First-principles data

r2SCAN+rVV10 predicts that Y5Te4S in I4/mmm, no. 139 has a main component Vzz of the EFG tensor at S of -4.89 ×10²¹ V/m², an electric field gradient asymmetry η at the sulfur nucleus of 0.00, a S quadrupolar coupling constant CQ (absolute value) of 8.21 MHz and a highest-frequency S NQR line of 4.11 MHz.

r²SCAN predicts that LiZnPS4 in I-4 (at 600 K) has a κL of 2.2 W/(m K), a lattice thermal conductivity without isotope scattering of 2.2 W/(m K), a lattice thermal conductivity κL for 100 nm grains of 1.6 W/(m K), a phononic thermal diffusivity of 1.2 mm²/s, a CV/V of 1.85 MJ/(m³ K) and an anharmonic phonon linewidth as a percentage of phonon frequency (weighted by heat capacity) of 4.8.

r²SCAN predicts that TlPdRhF6 in P312, no. 149 has a size of the spin moment per palladium atom with spin-orbit interaction included of 1.40 μB.

r²SCAN predicts that Cr2C in Pnnm, no. 58 has a main component Vzz of the EFG tensor at Cr of -2.24 ×10²¹ V/m², an electric field gradient asymmetry η at the chromium nucleus of 0.80, a Cr quadrupolar coupling constant CQ (absolute value) of 8.14 MHz, a highest-frequency Cr NQR line of 4.49 MHz, a main component Vzz of the EFG tensor at C of 0.16 ×10²¹ V/m² and an electric field gradient asymmetry η at the carbon nucleus of 0.72.